Crystal & Symmetry & Case & Method & Remark & Result \\
\hline
ZnBe$_{2}$Se$_{3}$ & Cc, No. 9 & vanadium dopant on a Zn site & r2SCAN with HSE06 band edges & - & (+/0) donor level above the valence band 1.40 eV; (+/0) donor level below the conduction band 2.14 eV; (0/-) acceptor level above the valence band 3.14 eV; (0/-) acceptor level below the conduction band 0.39 eV \\
tungstenite (WS$_{2}$) & P6$_{3}$/mmc, No. 194 & $\mathrm{V_{S}}$ & DD-RSH-CAM & - & (0/-) acceptor level above the valence band 1.19 eV; (0/-) acceptor level below the conduction band 0.43 eV \\
δ-GeS2 & I41/acd & S on Ge's site & DD-RSH-CAM & - & (-/2-) double acceptor level above the valence band 2.87 eV; (-/2-) double acceptor level below the conduction band 1.24 eV \\
MgGa$_{4}$O$_{7}$ & C2/c, No. 15 & $\mathrm{Ga_{Mg}}$ & HSE06 hybrid DFT & - & (+/0) donor level above the valence band 4.47 eV; (+/0) donor level below the conduction band 0.04 eV \\
Ga$_{2}$Si$_{2}$O$_{7}$ & P2$_{1}$/c, No. 14 & $\mathrm{N_{O}}$, site multiplicity 4, Wyckoff letter e, coordinates 0.1 0.21 0.31 & HSE06 hybrid DFT & further charges may be stable & (0/-) acceptor level above the valence band 2.83 eV; (0/-) acceptor level below the conduction band 3.00 eV \\
SrSnS$_{3}$ & Pnma, No. 62 & $\mathrm{Li_{Sr}}$ & r2SCAN with HSE06 band edges & further charges may be stable & (+/-) transition level above the valence band 0.31 eV; (+/-) transition level below the conduction band 1.30 eV \\
β-GeSe$_{2}$ & - & $\mathrm{V_{Ge}}$, site multiplicity 4, Wyckoff letter e, coordinates 0.17 0.15 0.28 & r2SCAN+rVV10 with HSE06 band edges & further charges may be stable & (2+/+) double donor level above the valence band 0.10 eV; (2+/+) double donor level below the conduction band 2.33 eV; (+/0) donor level above the valence band 0.17 eV; (+/0) donor level below the conduction band 2.27 eV; (0/2-) transition level above the valence band 1.92 eV; (0/2-) transition level below the conduction band 0.52 eV \\
BiIrS & P2$_{1}$3, No. 198 & $\mathrm{Br_{S}}$ & DD-RSH-CAM & further charges may be stable & (+/0) donor level above the valence band 1.19 eV; (+/0) donor level below the conduction band 0.01 eV \\
ZnSiAsP & I212121 & Zn vacancy & r2SCAN with HSE06 band edges & further charges may be stable & (2+/2-) transition level above the valence band 0.26 eV; (2+/2-) transition level below the conduction band 1.56 eV \\
Ti$_{2}$SnO$_{6}$ & P$\bar{3}$1m, No. 162 & $\mathrm{Ti_{i}}$ & r2SCAN with HSE06 band edges & further charges may be stable & (4+/3+) transition level above the valence band 3.29 eV \\
monoclinic HfO$_{2}$ & P2$_{1}$/c, No. 14 & $\mathrm{V_{Hf}}$ & PBE0 & the host may rearrange around v_Hf(-1); v_Hf(-4) may not be converged & (-/4-) transition level above the valence band 2.47 eV \\
X1-Lu$_{2}$SiO$_{5}$ & - & $\mathrm{Si_{i}}$ & HSE06 hybrid DFT & further charges may be stable & (4+/2+) transition level above the valence band 2.99 eV; (4+/2+) transition level below the conduction band 3.36 eV; (2+/0) transition level above the valence band 4.33 eV; (2+/0) transition level below the conduction band 2.02 eV; (0/2-) transition level above the valence band 4.95 eV; (0/2-) transition level below the conduction band 1.40 eV \\